Simulation summary

With r²SCAN + SOC, we obtain for CoZnO3 [P-1, triclinic] an orbital magnetic moment of cobalt with spins along [0.73 1 −0.98] of -0.005 μ_B and an orbital magnetic moment of cobalt with spins along [1 −0.45 0.26] of 0.041 μ_B. Calculations on GaNiFeV [I-4m2, tetragonal] with r²SCAN + SOC yield a Ni orbital moment for magnetization along the c axis of 0.011 μ_B and a m_orb(Ni) for M ∥ a of 0.005 μ_B. With r²SCAN + SOC, we obtain for NiPd6Ga2 [Fmmm] a m_orb(Ni) for M ∥ a of 0.063 μ_B. Calculations on Fe2NiPd6 [Fmmm] with r²SCAN + SOC yield a Ni orbital moment for magnetization along the c axis of 0.058 μ_B and a m_orb(Ni) for M ∥ a of 0.055 μ_B. With r²SCAN + SOC, we obtain for Ru2Zr [Fd-3m, cubic] a Zr orbital moment for magnetization along [1 −1 −1] of -0.002 μ_B and a Zr orbital moment for magnetization along [110] of 0.000 μ_B. Calculations on Rh4Mn [I4/m, tetragonal] with r²SCAN + SOC yield a Rh orbital moment for magnetization along the c axis of -0.006 μ_B and a m_orb(Rh) for M ∥ a of -0.009 μ_B. Calculations on Ni14TaTi [P4/mmm, tetragonal] with r²SCAN + SOC yield a m_orb(Ti) for M ∥ a of -0.003 μ_B. Calculations on VMgB4 [P6/mmm, hexagonal] with r²SCAN + SOC yield a V orbital moment for magnetization along [120] of -0.015 μ_B. Calculations on La2CrC2 [P42/mnm] with r²SCAN + SOC yield a Cr orbital moment for magnetization along the c axis of -0.016 μ_B and a m_orb(Cr) for M ∥ a of -0.012 μ_B. Calculations on V2BaAs2 [I4/mmm, tetragonal] with r²SCAN + SOC yield a V orbital moment for magnetization along the c axis of -0.024 μ_B and a m_orb(V) for M ∥ a of -0.024 μ_B. With r²SCAN + SOC, we obtain for Ir3RhV2 [Cmmm, orthorhombic] a m_orb(V) for M ∥ a of 0.002 μ_B, a m_orb(Rh) for M ∥ a of 0.009 μ_B and a V orbital moment for magnetization along the c axis of 0.012 μ_B. With r²SCAN + SOC, we obtain for AlNiPt2 [Fm-3m, cubic] a m_orb(Pt) for M ∥ a of -0.005 μ_B and a m_orb(Ni) for M ∥ a of 0.035 μ_B.